First-principles data

Sr9Ga20O34Cl10 (P-3) | r²SCANh | theoretical band gap 3.6 eV
ZrPdCuIn (F-43m) | r2SCAN meta-GGA | plasma frequency 3.93 eV | rms Fermi velocity 5.31 ×10⁵ m/s | resistivity times mean free path 17.5 ×10⁻¹⁶ Ω m²
Sc3RhAl3Sn2(10-10) surface (P-62m), slab thickness = 18.0 Å | r2SCAN meta-GGA | mean distance to the nearest neighbour 2.688 Å | distance between the film's outermost nuclei 16.47 Å | shortest distance between two atoms 2.544 Å
FeRhIrPt (Pmmm) | r2SCAN meta-GGA | resistivity times mean free path along worst axis 10.7 ×10⁻¹⁶ Ω m²